DFT results

Formula, Symmetry, Case, Theory, Surface ionization energy [eV], expt.
AgVOF4, P21/c, "(100) facet, terminated by F (out of VF), with 2 F, V (out of VF) and AgO beneath, from the bulk band edges", r2SCAN meta-GGA, 8.14, -
Mg3SeS2, Immm, "(103) facet, Mg3SeS2-terminated, with Mg3SeS2 beneath, from the bulk band edges", r2SCAN meta-GGA, 5.35, -
Rb6HgSe4, P63mc, "(10-10) facet, terminated by 2 Rb, with Se beneath, from the bulk band edges", HSE06 hybrid DFT, 3.76, -
As4S10, R3c, (11-20) facet, r2SCAN meta-GGA, 6.85, -
SnSiS3, P21/c, "(010) surface, ending in S over Sn, from the bulk band edges", r2SCAN+rVV10, 5.87, -
UO2F2, R-3m, "sheet, 2 layers", LDA+SOC, 8.88, -
Bi4(P2Se6)3, P-1, "(-111) facet, terminated by 6 Se, with Se beneath, from the bulk band edges", HSE06 hybrid DFT, 6.19, -
CsInBr3, R-3, "(10-10) facet, 9.4 Å thick", HSE06 hybrid DFT, 5.90, -
AgBiP2S6, P-1, "(01-1) facet, S-terminated, with S and 2 S beneath, from the bulk band edges", HSE06 hybrid DFT, 6.44, -
AgCd2AlO4, I-42m, "(001) facet, terminated by a half-occupied layer of Cd, with 2 O beneath, from the bulk band edges", HSE06 hybrid DFT, 5.70, -
6H-ZnS, P63mc, "(10-10) surface, ending in half a plane of ZnS over ZnS, from the bulk band edges", HSE06 hybrid DFT, 6.84, ZnS (phase not stated): surface ionisation energy 7.5 eV (photothreshold)
BaCaTi2O6, Amm2, (010) facet, r2SCAN meta-GGA, 6.21, -
MgCN2, R-3m, "(10-10) surface, 4.7 Å film", HSE06 hybrid DFT, 4.41, -
CaCuP2O7, P21/c, "(001) surface, ending in O over Ca, from the bulk band edges", HSE06 hybrid DFT, 8.31, -
ZnInGaO4, Cmcm, "(010) facet, terminated by a half-occupied layer of In2O4, with ZnGa beneath, from the bulk band edges", r2SCAN meta-GGA, 6.86, -
Ba2ScGaO5, Imma, "(121) facet, O-terminated, with 2 Ba beneath, from the bulk band edges", r2SCAN meta-GGA, 4.16, -
InGaP2, R-3m, "(11-20) facet, 9.9 Å thick", HISS+SOC, 5.38, -
CaZnSbF, P4/nmm, "(101) facet, Sb-terminated, with ZnF beneath, from the bulk band edges", r2SCAN meta-GGA, 4.42, -
SrLaO2(O2), Cm, "(100) facet, O-terminated, with Sr beneath, from the bulk band edges", HSE06 hybrid DFT, 4.25, -
Rb2CdCl4, I4/mmm, "(101) facet, terminated by a half-occupied layer of Cl, with Rb beneath, from the bulk band edges", r2SCAN+rVV10, 6.58, -
K2TlBr3, Immm, "(001) surface, 13.9 Å film", SCAN+rVV10, 5.31, -
downeyite (SeO2), -, "(110) facet, terminated by a half-occupied layer of O, with Se beneath, from the bulk band edges", r2SCAN+rVV10, 7.74, -
La3CuSiS7, P63, "(11-20) facet, La-terminated, with LaS beneath, from the bulk band edges", HSE06 hybrid DFT, 4.55, -
ZnSeO3, Pbca, "(100) surface, ending in O over Se, from the bulk band edges", HSE06 hybrid DFT, 8.26, -